Computed values

1. tetragonal Mn2FeAl [P4/mmm, #123]: DFT-LDA net magnetization 1.1 Bohr magnetons per atom
2. monoclinic BaAg2SiSe2S2 [C2, #5]: r²SCAN+rVV10 magnitude of the S quadrupole coupling constant 15.8 MHz, highest-frequency S NQR line 8.77 MHz